Calculated properties

MnPaTiO$_{6}$ [C2/c]
functional: r²SCAN+U
ΔE$_{f}$: -3.00 eV atom⁻¹

tetragonal TlInSe$_{2}$
functional: DFT (PBE)
ΔE$_{f}$: -0.53 eV atom⁻¹

K$_{2}$Zn$_{7}$Po$_{4}$ [P$\bar{1}$], no spin
functional: DFT (r2SCAN)
ΔE$_{f}$: -0.31 eV atom⁻¹

YIrZn [Cmcm]
functional: DFT-LDA
remark: doubtful: it includes the strain energy of another functional's geometry
ΔE$_{f}$: -0.66 eV atom⁻¹

Co$_{2}$V$_{2}$O$_{7}$ [C2/m]
functional: DFT (PBEsol)
ΔE$_{f}$: -1.74 eV atom⁻¹

Sn2GeO6 [Pnnm]
functional: r²SCAN+rVV10
ΔE$_{f}$: -1.89 eV atom⁻¹

AuGaBrI$_{3}$ [P1], isolated sheet, 1 layer
functional: HSE06+D3(BJ)
remark: doubtful: it includes the strain energy of another functional's geometry
ΔE$_{f}$: -0.56 eV atom⁻¹

Rb4SrU3S12 [Im-3m]
functional: r²SCAN+rVV10
ΔE$_{f}$: -1.53 eV atom⁻¹

Au$_{21}$C$_{10}$Se$_{10}$ [P1], no spin
functional: r²SCAN+rVV10
ΔE$_{f}$: 0.04 eV atom⁻¹

Na3Tl2InO6 [C2/m]
functional: DFT (r2SCAN)
ΔE$_{f}$: -1.43 eV atom⁻¹

Ni4ZnGa3 [P4/mmm]
functional: DFT (r2SCAN)
ΔE$_{f}$: -0.35 eV atom⁻¹

NaAg$_{3}$Ti$_{2}$Se$_{6}$ [P31m]
functional: r²SCAN+rVV10
ΔE$_{f}$: -0.80 eV atom⁻¹